Simulation summary

At the DFT-LDA level, monoclinic Sr₂AuIn₃ (Cm) (remark: doubtful: it includes the strain energy of another functional's geometry) shows a formation enthalpy of -0.60 eV per atom. At the r²SCAN level, melt-quenched amorphous Al₀.₅₄B₀.₂₆Si₀.₂O₁.₄₈N₀.₀₈ (remark: a learned potential made the glass) shows a dielectric constant κ (static) of 6.128. At the r²SCAN+U+rVV10 level, triclinic W₂OF₈ (P1) shows a spacing between the uppermost valence band and the next one of like spin of 0.05 eV. According to r²SCAN shifted to the HSE06 gap, orthorhombic ScUS₃ (Cmcm) has a static refractive index n(0) of 5.25, a high-frequency dielectric constant of 27.5, a refractive index at 589 nm of 2.61, a long-wavelength Δn of 2.785, a Δn at 589 nm of 0.369 and an optical absorption edge at 1 μm⁻¹ (direct transitions only) of 0.22 eV. According to r²SCAN, tetragonal Ca₂MgBiN (P4/mmm) has a N(E_F) of 0.013 per eV per atom. At the r²SCAN level, trigonal SrVAsO₆ (P3̄1c) shows an energy separation ΔE to the next valence band of 0.00 eV. According to r²SCAN, TiPdPt (Pnma) has a Re ε_r at 633 nm wavelength of 9.6 and an ε″(633 nm) of 26. According to SevenNet-l3i5 (machine-learned potential), GaAl3As3Sb (Cm) (-0.5% biaxial strain in the (100) plane) has a lowest optical phonon frequency at Γ (imaginary shown as negative) of 60.73 cm⁻¹. According to r²SCAN+rVV10, P63/mmc Hf(10-11) on P-3m1 Ta2C(01-11) has an ideal work of separation of 4.90 J/m^2, a minimum atom–atom distance between film and substrate of 2.29 Å and a work function of the film minus that of the substrate of -0.39 eV. According to r²SCAN, orthorhombic MgZr₂O₅ (Cmcm) (evaluated at temperature T = 300 K) has a phonon frequency at which cumulative κ_lat reaches 50% of the total of 59 cm⁻¹ and a phonon frequency at which cumulative κ_lat reaches 90% of the total of 185 cm⁻¹. At the r²SCAN level, tetragonal Mn₃Pd₁₂Te (P4/mmm) shows a volume per atom of 15.3 Å3/atom. According to r²SCAN+U, ZnMnRuO6 (P42nm) has a C11 of 241 GPa, a C12 of 196 GPa, a C13 of 149 GPa, a C33 of 388 GPa, a C44 of 93.0 GPa and a C66 of 173 GPa. At the r²SCAN+rVV10 with HSE06 band edges level, the Ca₃WO₆(101̄) (P2₁/c)/AlInP₂(100) (P4̄m2) [zincblende (110)] heterojunction shows a hole barrier from the film into the substrate of -3.02 eV and an electron barrier from the substrate into the film of -0.59 eV. At the GGA-PBEsol level, monoclinic Sn₃C₄ (C2/m) shows a volume per atom of 14.5 Å3/atom. According to r²SCAN, In2GaPAs2 (I-4m2) has a lowest optical phonon frequency at Γ (imaginary shown as negative) of 61.22 cm⁻¹, an average κ_L at room temperature of 24.43 W/(m·K), a lattice thermal conductivity perpendicular to the c axis at room temperature of 26.36 W/(m·K), a lattice thermal conductivity in the c direction at room temperature of 20.57 W/(m·K) and a κ_l,avg (300 K, no isotope scattering) of 24.56 W/(m·K). According to TPSS, tetragonal Sc₂SbSe (P4/mmm) has a volume per atom of 23.0 Å3/atom.